1. trigonal RbHgGaF6 (P312): DFT-PBEsol static dielectric constant 6.9